Computed values

PBEsol, harmonic, at constant volume run on Hg4TeSe2S [I-42m] finished: harmonic heat capacity at 298 K by PBEsol = 193.6 J/(mol K)